DFT results

compound  symmetry  case  functional  κ_lat [W m⁻¹ K⁻¹]  κ_lat without phonon-isotope scattering [W m⁻¹ K⁻¹]  lattice thermal conductivity κ_L for 100 nm grains [W m⁻¹ K⁻¹]  lattice thermal diffusivity (D_lat) [mm²/s]  heat capacity at constant volume (C_v) [MJ/(m³ K)]  C_v-weighted anharmonic phonon linewidth as % of frequency
BaNbSbO6  P-31c  at 600 K  DFT (r2SCAN)  2.1  2.1  1.9  0.86  2.42  4.8